First-principles data

Q: What does r²SCAN give for ScPuO5 (space group #15)?
A: The electron mass (at 18° from c) is 2.9 m_e, the electron mass (along b) is 3.3 m_e and the electron mass (at 18° from the normal to the bc plane) is 5.9 m_e.

Q: What does PBEsol with spin–orbit coupling give for Sb2AsTe (space group R-3m)?
A: The plasma energy is 9.0 eV, the root mean square Fermi speed is 1.17 ×10⁶ m/s, the states of both spins at Fermi level is 0.60 per eV per atom, the electron phonon coupling lambda is 1.09, the transport electron phonon coupling is 1.32 and the phonon energy below which half of the transport coupling lies is 9.5 meV.

Q: What does HSE06 give for ludwigite-type Ni2CoO2(BO3)?
A: The sizes of the largest moments within atomic spheres (Ni) is 1.70 μB and the sizes of the largest moments within atomic spheres (O) is 0.11 μB.

Q: What does PBEsol on HSE06 bands with spin–orbit coupling give for mobile holes (h⁺) in B3 MgS?
A: The density of states mass of all valleys at 300 K is 3.5 m_e, the effective density of states at 300 K is 17 ×10¹⁹ per cm³, the modelled Seebeck coefficient at 1e18 per cm3 at 300 K is 630 μV/K, the modelled highest power factor at 300 K is 8.6 μW/(cm K²), the electronic permittivity is 3.70 and the static permittivity is 6.3.

Q: What does AM05 give for Pt3Ni4 (space group R3)?
A: The net moment is 0.54 μB per atom.

Q: What does r²SCAN with HSE06 band edges give for antisite Ga on the Be sublattice (GaBe) in CuBeGaSe3 (space group #8) (optimal growth conditions for forming the defect) (remark: further charges may be stable)?
A: The formation energy with Fermi level at valence band top (charge +1) is -0.21 eV and the formation energy with Fermi level at valence band top (charge -1) is 2.82 eV.

Task: estimate the r²SCAN+rVV10 with HSE06 band edges result for a vacancy on the P sublattice (VP) in BaCaMgAsP (space group #36) (optimal growth conditions for forming the defect) (remark: further charges may be stable).
Answer: formation energy with Fermi level in mid gap 0.68 eV

Task: estimate the r²SCAN+rVV10 result for CsCdNpSe3 (space group #63).
Answer: site moments (Np) 3.77 μB